orthorhombic strontium disulfide (space group Immm, orthorhombic); hybrid DFT (HSE06); unit cell volume 160.3 Å³; number of formula units Z 2
rhombohedral AsBaBiO6Sr (space group R3, rhombohedral); hybrid DFT (HSE06); unit cell volume (hexagonal axes, 30 atoms) 419.7 Å³
tetragonal Al2PSb (space group P4/mmm, tetragonal); DFT-LDA; unit cell volume 77.49 Å³; number of formula units Z 1; volume per atom 19.37 Å³
tetragonal barium calcium tungsten oxide (space group I4/m, tetragonal); MACE-MPA-0 (machine-learned potential); unit cell volume (20 atoms) 309.7 Å³; volume per atom 15.48 Å³